Within r²SCAN+rVV10 with HSE06 band edges, Cu2WS4 on In2Se3-tet (remark: this method failed a lab check: barrier for holes) is found to have a valence band step from the top layer to the bottom layer of 0.837 eV.
Cr2GaMnTe6 (R3) was studied in r²SCAN+rVV10, where its stiffness matrix element C15 equals 2.6 GPa.
ordered HgS0.75Se0.25 (Pmm2) was studied in DFT (r2SCAN), where its lowest ω_opt(Γ) (< 0 if imaginary) equals 16.20 cm⁻¹.
Within r²SCAN with HSE06 band edges, Al substituting for Zr (Al_Zr) in orthorhombic-I zirconia (in the growth limit that most favours this defect) is found to have a formation energy (E_F = E_g/2) of 1.54 eV.
Within r²SCAN+rVV10, SnBi2Ag3Te6 (C2/m) is found to have an E_F-referenced center of mass of the occupied Sn 5s partial DOS of -6.53 eV, a number of 5p electrons per tin atom in filled states of 2.1, a number of 5s electrons per tellurium atom in filled states of 1.8, an E_F-referenced center of mass of the occupied Te 5s partial DOS of -11.27 eV, a number of 5p electrons per tellurium atom in filled states of 4.5 and an E_F-referenced center of mass of the occupied Te 5p partial DOS of -2.85 eV.
Fm-3m BaF2(111) on Pca21 ZrO2(100) was studied in r²SCAN+rVV10, where its ideal work of separation equals 1.15 J m⁻², its d_min (film–substrate) equals 2.23 angstrom and its interface dipole potential equals -2.21 eV.
CaLa2CBi (P4/mmm) was studied in r²SCAN+rVV10, where its E_F-referenced center of mass of the occupied Bi 6s partial DOS equals -11.27 eV, its number of 6p electrons per bismuth atom in filled states equals 3.9 and its E_F-referenced center of mass of the occupied Bi 6p partial DOS equals -2.87 eV.
Al7Cu2Ba3 (R-3m) was studied in DFT (r2SCAN), where its spectral position of the reflectivity minimum equals 430 nm and its reflectivity at the dip equals 54 %.
Holes in BeCd2O3 (Cmc21) was studied in r²SCAN+SOC (remark: The undoped crystal's own electrons and holes change the coefficient by 10 μV/K or more up to 10¹⁸ per cm³ at 900 K, and the second set's often at heavier doping and lower temperature too. Those values hang on the gap, and on giving electrons and holes the same relaxation time. r2SCAN usually makes a gap too narrow. HSE06 gives these bands a gap of 2.15 eV), where its Seebeck coefficient at 300 K and a carrier concentration of 1e+18 cm⁻³ equals 678 uV/K, its Seebeck coefficient at 300 K and a carrier concentration of 1e+19 cm⁻³ equals 480 uV/K, its Seebeck coefficient at 300 K and a carrier concentration of 1e+20 cm⁻³ equals 287 uV/K and its Seebeck coefficient at 300 K and a carrier concentration of 1e+21 cm⁻³ equals 118 uV/K.
Within DFT (LDA), a neutral Zr vacancy defect (Vac_Zr) (next to 3 C and 3 N) in Zr8C3N4 (C2/m) (30 atoms per supercell) is found to have a density of electronic states g(E) within roughly 0.4 eV on either side of the Fermi level of 0.309 states/eV per atom.
Within DFT (r2SCAN), double perovskite NbLa2LiO6 (ε_biax = +2.4% in the (001) plane, all other strains zero) is found to have a theoretical band gap of 3.9 eV.
Ga2Mg2BaN4 (Cm) was studied in DFT (r2SCAN), where its max. phonon frequency equals 704 cm⁻¹, its maximum longitudinal phonon frequency at the Gamma point equals 696 cm⁻¹, its average phonon frequency equals 350 cm⁻¹, its θ_D (from mean phonon frequency) equals 671 K, its width of the largest phonon bandgap equals 0 cm⁻¹ and its ZPE equals 65.0 meV atom⁻¹.